Computed values

Calculations on AlGaSi2O6 (P31m) with DFT (PBEsol) yield a unit cell volume of 114.4 Å³ and a number of formula units Z of 1.
Calculations on LiAsH6 (R-3) with DFT-LDA yield a unit cell volume (hexagonal axes, 24 atoms) of 183.4 Å³.